Compound; Symmetry; System; Functional; Calculated VBM–CBM gap [eV]
RuPt2Ni2Ga5; P4mm; on the lattice of RuPt2Ni2Al5; TM; 0.0
HgRhF6; R-3; -; r2SCAN+rVV10; 0.2
AgIn3As2Te2; P-4m2; -; HSE06; 0.4
ZnHg2SSe2; Cmc21; -; SG4; 0.0
Fe2ScOsO8; Cmmm; -; HSE06; 1.4
Sn2Cd2ZnTe5; R3m; -; HSE06; 1.0
MgAs2O6; P-31m; -; HSE06; 5.3
Zr3AlO; Cmcm; +1.5% (001) biaxial strain; vdW-DF3-opt1; 0.0
Ce3PN5; I4/mcm; -; HSE06; 0.2
CaN2; I4/mmm; -; HSE06; 0.8
BiInSe2; R-3m; -; HSE06; 0.0
Rb2Na2TeS; P4mm; -; HSE06; 2.9